Computed values

[DFT (r2SCAN)] monoclinic TlY(CO3)2 (C2/c, #15): avg. Bader charge (Tl) = 0.85 e, avg. Bader charge (Y) = 2.36 e, avg. Bader charge (C) = 2.36 e, avg. Bader charge (O) = -1.32 e
[DFT (r2SCAN)] melilite-type Ba2MgSi2O7, O 1s core level, reference: IrO2, in space group 136: binding energy below the valence band edge = 528.43 eV, core-level shift = -1.57 eV, initial-state CLS = -4.18 eV, final-state contribution to the CLS = 2.61 eV
[MACE-MPA-0 (machine-learned potential)] rhombohedral BaCa3Ni6Cu2 (R3m, #160): wavenumber of the lowest-lying optical phonon at the Brillouin zone centre (negative if imaginary) = 67.83 1/cm
[DFT (PBEsol)] trigonal Sn2SiGe3 (P3m1, #156): Debye temperature from elastic constants = 291.5 K
[DFT (r2SCAN)] tetragonal GdBi2O4Cl (P4/mmm, #123), neutral Bi vacancy, Bi-rich: E_form = 6.12 eV
[DFT (r2SCAN)] hexagonal LaAlSn (P-6m2, #187): plasma frequency = 1.84 eV, RMS Fermi velocity = 4.49 ×10⁵ m/s, electrical resistivity times electron MFP = 74.3 ×10⁻¹⁶ Ω m², lowest free-carrier plasma energy = 1.64 eV, ħω_p (max) = 1.93 eV, ρλ product along the best axis = 70.6 ×10⁻¹⁶ Ω m²
[r2SCAN+rVV10] monoclinic C14H16CdN2O6S (C2/c, #15), (010) face, top layer 2 H (out of H2S), then 2 C (out of C6H4O4), 2 H, a half layer of C, 2 H, C4H4O4 (out of C6H4O4), S (out of H2S) and C2N2: direction-averaged surface stress (tensile positive) = 0.4 N/m
[DFT (r2SCAN)] tetragonal HfNi2Pt (P4/mmm, #123): formation energy from the elements = -0.74 eV atom⁻¹
[mBEEF] cubic Pt6SnSb (Fm-3m, #225): formation energy from the elements = -0.28 eV atom⁻¹
[hybrid DFT (HSE06)] tetragonal Ba4BiP2 (I-42d, #122): calculated band gap = 0.00 eV
[r2SCAN+rVV10] BiSn3S6 (P21/m): calculated Eg (1L) = 0.00 eV
[DFT (r2SCAN)] YLuF2Cl4 (C2): maximum zone-centre vibrational frequency of the computational cell = 476.5 1/cm, energy of mixing ΔE_mix (reference states: LuFCl2 and YFCl2, both in space group C2/c) = 0.506 meV/atom